{"compound": "KSb2(PO4)(SO4)2", "space_group": "P-1", "method": "r²SCAN shifted to the HSE06 gap", "onset of direct absorption at 1 per μm [eV]": 5.67, "theoretical onset above band gap [eV]": 0.05, "onset of direct absorption at 10 per μm [eV]": 5.71, "direct absorption at 589 nm [per μm]": 0.00, "efficiency of an ideal solar cell 0.5 μm thick by direct absorption [%]": 0.0}
{"compound": "Ba3Yb2MoO9", "space_group": "P-3m1", "method": "r²SCAN shifted to the HSE06 gap", "onset of direct absorption at 1 per μm [eV]": 3.08, "theoretical onset above band gap [eV]": 0.01, "onset of direct absorption at 10 per μm [eV]": 3.99, "direct absorption at 589 nm [per μm]": 0.00, "efficiency of an ideal solar cell 0.5 μm thick by direct absorption [%]": 3.0}
{"compound": "σ-Ni2P2O7", "space_group": "P21/c", "method": "r²SCAN+U shifted to the HSE06 gap", "onset of direct absorption at 1 per μm [eV]": 5.57, "theoretical onset above band gap [eV]": 0.13, "onset of direct absorption at 10 per μm [eV]": 5.80, "direct absorption at 589 nm [per μm]": 0.00, "efficiency of an ideal solar cell 0.5 μm thick by direct absorption [%]": 0.0}
{"compound": "trigonal Sr3(SH)4S", "space_group": "P-3m1", "method": "r²SCAN+rVV10 shifted to the HSE06 gap", "onset of direct absorption at 1 per μm [eV]": 4.54, "theoretical onset above band gap [eV]": 0.41, "onset of direct absorption at 10 per μm [eV]": 4.70, "direct absorption at 589 nm [per μm]": 0.00, "efficiency of an ideal solar cell 0.5 μm thick by direct absorption [%]": 0.0}
{"compound": "rhombohedral LaCuF6", "space_group": "R-3m", "method": "r²SCAN shifted to the HSE06 gap", "onset of direct absorption at 1 per μm [eV]": 4.01, "theoretical onset above band gap [eV]": 0.06, "onset of direct absorption at 10 per μm [eV]": 4.04, "direct absorption at 589 nm [per μm]": 0.00, "efficiency of an ideal solar cell 0.5 μm thick by direct absorption [%]": 0.0}
{"compound": "rhombohedral Lu2NiTiO6", "space_group": "R-3", "method": "r²SCAN+U shifted to the HSE06 gap", "onset of direct absorption at 1 per μm [eV]": 4.57, "theoretical onset above band gap [eV]": 0.11, "onset of direct absorption at 10 per μm [eV]": 4.75, "direct absorption at 589 nm [per μm]": 0.00, "efficiency of an ideal solar cell 0.5 μm thick by direct absorption [%]": 0.0}
{"compound": "MnZrBr6", "space_group": "P-31c", "method": "r²SCAN+U+rVV10 shifted to the HSE06 gap", "onset of direct absorption at 1 per μm [eV]": 3.42, "theoretical onset above band gap [eV]": 0.03, "onset of direct absorption at 10 per μm [eV]": 3.48, "direct absorption at 589 nm [per μm]": 0.00, "efficiency of an ideal solar cell 0.5 μm thick by direct absorption [%]": 1.6}
{"compound": "orthorhombic CoPO4 (cobalt(III) phosphate)", "space_group": "Pna21", "method": "r²SCAN+U shifted to the HSE06 gap", "onset of direct absorption at 1 per μm [eV]": 3.07, "theoretical onset above band gap [eV]": 0.00, "onset of direct absorption at 10 per μm [eV]": 3.12, "direct absorption at 589 nm [per μm]": 0.00, "efficiency of an ideal solar cell 0.5 μm thick by direct absorption [%]": 3.8}